Calculated properties

1. orthorhombic Te4 Ti3 Zr3 (Amm2): BEEF-vdW formation energy -0.58 eV per atom
2. cubic Mo1 Nb1 Pt1 Ti1 (F-43m): r2SCAN formation energy -0.47 eV per atom
3. cubic In1 Ta7 (Fm-3m): HSE06 (remark: doubtful: it includes the strain energy of another functional's geometry) formation energy 0.14 eV per atom
4. Ni2TaAl (Fm-3m): PBEsol formation energy -0.47 eV per atom
5. orthorhombic Au3 Ni1 Sr2 Zn4 (Amm2): r2SCAN formation energy -0.46 eV per atom
6. CH3O3PPb (R-3): r2SCAN+rVV10 formation energy -1.23 eV per atom
7. tetragonal Bi1 Co2 Sn1 Ti1 V1 (P-4m2): r2SCAN formation energy -0.16 eV per atom
8. tetragonal Be3 Co4 Ta1 (P4/mmm): r2SCAN formation energy -0.20 eV per atom
9. monoclinic As2 Ca2 In1 Li1 Te1 (C2/m): r2SCAN+rVV10 formation energy -1.21 eV per atom
10. BeB7As7Te (Pmm2): HSE06 formation energy -0.05 eV per atom
11. orthorhombic Al1 Co1 Fe14 (Cmmm): r2SCAN formation energy -0.07 eV per atom
12. orthorhombic calcium tartrate (C2221): r2SCAN formation energy -1.23 eV per atom
13. orthorhombic C1 Mo3 Si1 (Cmcm): r2SCAN-L (remark: doubtful: it includes the strain energy of another functional's geometry) formation energy -0.18 eV per atom
14. hexagonal Pt1 Rh2 Y3 Zn3 (P-62m): r2SCAN formation energy -0.82 eV per atom
15. rhombohedral B1 Ga1 N2 (R3m): PET-OMAD-S (machine-learned potential) formation energy -0.59 eV per atom
16. orthorhombic B1 Ti1 W1 (Cmcm): r2SCAN formation energy -0.61 eV per atom
17. orthorhombic Bi2 Ca5 Sn2 (Cmce): r2SCAN+rVV10 formation energy -0.88 eV per atom
18. cubic Be3 Te4 Zn1 (P-43m): r2SCAN formation energy -0.47 eV per atom
19. tetragonal Ba2 Cu1 Mo1 O6 (I4/mmm): r2SCAN+U formation energy -2.37 eV per atom
20. triclinic Li1 Np4 O12 (P-1): r2SCAN formation energy -2.97 eV per atom
21. monoclinic Ge2 I6 Sn1 (C2/m): r2SCAN+rVV10 formation energy -0.37 eV per atom
22. monoclinic Ag4 Cl8 Cu1 (C2/m): r2SCAN+U+rVV10 formation energy -0.57 eV per atom
23. orthorhombic Mn1 Nb2 S6 Ta1 (C2221): r2SCAN+rVV10 formation energy -1.29 eV per atom
24. rhombohedral Au3 Ca2 Si1 (R-3m): r2SCAN formation energy -0.61 eV per atom